First-principles data

formula, space group, case, functional, remark, result
orthorhombic ScSeCl, "Pmmn, No. 59", -, DFT-LDA, -, lowest optical phonon at the zone centre (negative if imaginary) 84.84 cm⁻¹
LaZrAsO, P4/nmm, -, DFT (r2SCAN), -, resistivity times mean free path along worst axis 755 ×10⁻¹⁶ Ω m²
tetragonal TaNbSi2P2, "P4mm, No. 99", "neutral Si monovacancy, 24-atom cell, from the pure elements", hybrid DFT (HSE06), doubtful: it includes the strain energy of another functional's geometry, defect formation energy 1.9 eV
orthorhombic hafnium(IV) oxide, "Pca21, No. 29", Hf monovacancy next to an O monovacancy, hybrid DFT (HSE06), the host may rearrange around v_Hf–v_O(0); v_Hf(0) can rearrange into a lower defect; the host may rearrange around v_Hf(0); v_Hf can rearrange into a lower defect, binding energy (positive if they attract) (between neutral defects) 6.36 eV
tetragonal TaW3, "P4/mmm, No. 123", -, DFT (r2SCAN), -, mean Bader charge (Ta) 0.79 e; mean Bader charge (W) -0.26 e
rhombohedral Mg3Hf2, "R-3m, No. 166", "substitutional Ti impurity at the Hf site, 1 in 14", DFT (r2SCAN), -, lattice constant a 3.184 Å; lattice constant c 38.38 Å; mean distance from the doped site to its 12 nearest neighbours 3.118 Å; change in volume per atom -0.821 %
monoclinic Rb2Au2PaTe4, "C2/m, No. 12", -, r2SCAN+rVV10, -, field gradient Vzz (Rb) 1.07 ×10²¹ V/m²; quadrupole coupling size (Rb) 3.44 MHz; highest NQR line (Rb) 1.98 MHz
hexagonal Sc2Cu3Zn, "P63/mmc, No. 194", -, DFT (r2SCAN), -, bulk modulus 110 GPa
monoclinic NaTl3Ga2I6, "C2/m, No. 12", -, r2SCAN+rVV10, -, computed least direct gap with spin-orbit coupling 1.94 eV
hexagonal boron nitride, -, substitutional Al impurity at the B site next to a substitutional C impurity at the B site, PBE0, some electrons of Al_B–C_B(-2) may be the host's own; the host may rearrange around Al_B–C_B(-2), transition level above valence band (-1/-2) 5.85 eV
trirutile zinc antimonate, -, "substitutional N impurity at the O site, site 4f at 0.31 0.31 0", r2SCAN with HSE06 band edges, -, zero phonon line (hole capture at charge -1) 2.47 eV; relaxation energy (hole capture at charge -1) 0.89 eV; mean phonon energy (hole capture at charge -1) 62 meV; lower bound on the Huang Rhys factor (hole capture at charge -1) 14.4; classical barrier to nonradiative capture (hole capture at charge -1) 0.69 eV; emission peak if radiative (hole capture at charge -1) 1.57 eV
hexagonal LaNi3Ga2, "P6/mmm, No. 191", -, DFT (r2SCAN), -, bulk over shear modulus 2.23; longitudinal sound speed 4.99 km/s; transverse sound speed 2.64 km/s; mean sound speed 2.95 km/s; Debye temperature 352 K; minimum lattice thermal conductivity 0.92 W/(m K)
ZnMn3Te4, P-43m, (110) surface, r2SCAN+rVV10, -, surface energy 0.5 J/m²
orthorhombic InCrO4, "Cmcm, No. 63", -, r2SCAN+U, -, distance to the next valence band of its spin 2.11 eV
Ga2TiO5, C2/c, electrons, r2SCAN with spin–orbit coupling, -, highest power factor over relaxation time (300 K) 12 ×10¹⁰ W/(m K² s); highest power factor over relaxation time (600 K) 21 ×10¹⁰ W/(m K² s); highest power factor over relaxation time (900 K) 27 ×10¹⁰ W/(m K² s)
VAuGa, P4/nmm, -, DFT (r2SCAN), "The state that began with all its spins parallel has lost its moments, and lies 29 meV per spin above this order in r2SCAN, which is far less than parallel spins do in the model. So its spins don't follow the model, and none of these values can be relied on", Curie Weiss temperature -1180 K